When ordered AlSb0.5As0.5 in I-42d (600 K) is calculated with r2SCAN+rVV10, the median mean free path of heat carriers is 170 nm, the median group velocity v_g of the heat carriers is 2.6 km s⁻¹ and the median lifetime of the phonons responsible for heat conduction is 66 ps.
We ran r2SCAN on Ca3SeS2 in P-3m1 (300 K) and found that its median mean free path of heat carriers is 25 nm, its median group velocity v_g of the heat carriers is 2.7 km s⁻¹ and its median lifetime of the phonons responsible for heat conduction is 9.8 ps.
When Co2SiO4 in Fd-3m (at 300 K) is calculated with r2SCAN+U, the median mean free path of heat carriers is 74 nm, the median group velocity v_g of the heat carriers is 4.0 km s⁻¹ and the median lifetime of the phonons responsible for heat conduction is 15 ps.
We ran r2SCAN+U on BaMn3(P2O7)2 in P2_1/c (600 K) and found that its median mean free path of heat carriers is 13 nm, its median group velocity v_g of the heat carriers is 2.8 km s⁻¹ and its median lifetime of the phonons responsible for heat conduction is 4.4 ps.
When W2N in P63/mmc (at 600 K) is calculated with r2SCAN, the median mean free path of heat carriers is 62 nm, the median group velocity v_g of the heat carriers is 2.2 km s⁻¹ and the median lifetime of the phonons responsible for heat conduction is 23 ps.
We ran r2SCAN+U+rVV10 on CoO2 in C2/m (at 300 K) and found that its median mean free path of heat carriers is 110 nm, its median group velocity v_g of the heat carriers is 5.2 km s⁻¹ and its median lifetime of the phonons responsible for heat conduction is 17 ps.
When stannite-type Cu2ZnSiTe4 (300 K) is calculated with r2SCAN+rVV10, the median mean free path of heat carriers is 150 nm, the median group velocity v_g of the heat carriers is 2.1 km s⁻¹ and the median lifetime of the phonons responsible for heat conduction is 74 ps.
We ran r2SCAN on ScAlCO in P6_3mc (600 K) and found that its median mean free path of heat carriers is 21 nm, its median group velocity v_g of the heat carriers is 5.3 km s⁻¹ and its median lifetime of the phonons responsible for heat conduction is 3.8 ps.
When MgMn2(PO4)2 in P-1 (at 600 K) is calculated with r2SCAN+U, the median mean free path of heat carriers is 10 nm, the median group velocity v_g of the heat carriers is 3.3 km s⁻¹ and the median lifetime of the phonons responsible for heat conduction is 2.8 ps.
We ran r2SCAN+U on CoAl3O6 in R3 (300 K) and found that its median mean free path of heat carriers is 75 nm, its median group velocity v_g of the heat carriers is 5.7 km s⁻¹ and its median lifetime of the phonons responsible for heat conduction is 12 ps.
We ran r2SCAN+U on MnCr(PO4)2 in P2_1/m (300 K) and found that its median mean free path of heat carriers is 61 nm, its median group velocity v_g of the heat carriers is 3.8 km s⁻¹ and its median lifetime of the phonons responsible for heat conduction is 15 ps.
When Sr3Cr(BO3)3 in R-3 (at 300 K) is calculated with r2SCAN+U, the median mean free path of heat carriers is 31 nm, the median group velocity v_g of the heat carriers is 3.3 km s⁻¹ and the median lifetime of the phonons responsible for heat conduction is 8.4 ps.
We ran r2SCAN on lithium hexatitanate (Li2Ti6O13) in C2/m (300 K) and found that its median mean free path of heat carriers is 25 nm, its median group velocity v_g of the heat carriers is 3.7 km s⁻¹ and its median lifetime of the phonons responsible for heat conduction is 4.9 ps.
When BaNi2Sn2O7 in I4/mmm (600 K) is calculated with r2SCAN+U, the median mean free path of heat carriers is 7.4 nm, the median group velocity v_g of the heat carriers is 3.0 km s⁻¹ and the median lifetime of the phonons responsible for heat conduction is 2.8 ps.
We ran r2SCAN+U on perovskite NdTiO3 (600 K) and found that its median mean free path of heat carriers is 18 nm, its median group velocity v_g of the heat carriers is 2.9 km s⁻¹ and its median lifetime of the phonons responsible for heat conduction is 5.4 ps.
We ran r2SCAN on CaIn2P2 in P63/mmc (at 300 K) and found that its median mean free path of heat carriers is 76 nm, its median group velocity v_g of the heat carriers is 2.6 km s⁻¹ and its median lifetime of the phonons responsible for heat conduction is 27 ps.
When SrAlRuO6 in P312 (300 K) is calculated with r2SCAN, the median mean free path of heat carriers is 12 nm, the median group velocity v_g of the heat carriers is 3.1 km s⁻¹ and the median lifetime of the phonons responsible for heat conduction is 4.1 ps.
We ran r2SCAN on Y2CS in R-3m (600 K) and found that its median mean free path of heat carriers is 14 nm, its median group velocity v_g of the heat carriers is 3.2 km s⁻¹ and its median lifetime of the phonons responsible for heat conduction is 4.3 ps.
When ordered CuIn0.5Ga0.5TeSe in C2 (300 K) is calculated with r2SCAN+rVV10, the median mean free path of heat carriers is 120 nm, the median group velocity v_g of the heat carriers is 2.0 km s⁻¹ and the median lifetime of the phonons responsible for heat conduction is 54 ps.
When pyrochlore yttrium digermanate (600 K) is calculated with r2SCAN, the median mean free path of heat carriers is 23 nm, the median group velocity v_g of the heat carriers is 4.3 km s⁻¹ and the median lifetime of the phonons responsible for heat conduction is 6.0 ps.
When Ba3Cu2Zn2As4 in P-3m1 (300 K) is calculated with r2SCAN+rVV10, the median mean free path of heat carriers is 36 nm, the median group velocity v_g of the heat carriers is 2.1 km s⁻¹ and the median lifetime of the phonons responsible for heat conduction is 15 ps.
We ran r2SCAN+U on lanthanum cobalt manganese oxide (La2CoMnO6) in P2_1/c (300 K) and found that its median mean free path of heat carriers is 39 nm, its median group velocity v_g of the heat carriers is 3.0 km s⁻¹ and its median lifetime of the phonons responsible for heat conduction is 12 ps.
When ZnInAlTe4 in I-4 (600 K) is calculated with r2SCAN+rVV10, the median mean free path of heat carriers is 45 nm, the median group velocity v_g of the heat carriers is 1.8 km s⁻¹ and the median lifetime of the phonons responsible for heat conduction is 24 ps.
When MgNiO2 in I4_1/amd (600 K) is calculated with r2SCAN+U, the median mean free path of heat carriers is 150 nm, the median group velocity v_g of the heat carriers is 4.7 km s⁻¹ and the median lifetime of the phonons responsible for heat conduction is 32 ps.